Simulation summary

Formula & Space group & Functional & Result \\
\hline
LaFe4Al8 & I4/mmm & r²SCAN & rms vibrational amplitude of lanthanum along a single axis at T = 0 K 0.033 Å; rms vibrational amplitude of iron along a single axis at T = 0 K 0.040 Å; rms vibrational amplitude of aluminum along a single axis at T = 0 K 0.051 Å \\
SnMgCu2Te4 & P-42m, tetragonal & r2SCAN+rVV10 & rms vibrational amplitude of copper along a single axis at T = 0 K 0.054 Å; rms vibrational amplitude of magnesium along a single axis at T = 0 K 0.062 Å; rms vibrational amplitude of tin along a single axis at T = 0 K 0.041 Å; rms vibrational amplitude of tellurium along a single axis at T = 0 K 0.041 Å \\
GaAl4P5 & Imm2 & r²SCAN & rms vibrational amplitude of gallium along a single axis at T = 0 K 0.042 Å; rms vibrational amplitude of aluminum along a single axis at T = 0 K 0.051 Å; rms vibrational amplitude of phosphorus along a single axis at T = 0 K 0.048 Å \\
CuIn5Se4S4 & P-42m & r2SCAN+rVV10 & rms vibrational amplitude of copper along a single axis at T = 0 K 0.060 Å; rms vibrational amplitude of indium along a single axis at T = 0 K 0.043 Å; rms vibrational amplitude of selenium along a single axis at T = 0 K 0.045 Å; rms vibrational amplitude of sulfur along a single axis at T = 0 K 0.056 Å \\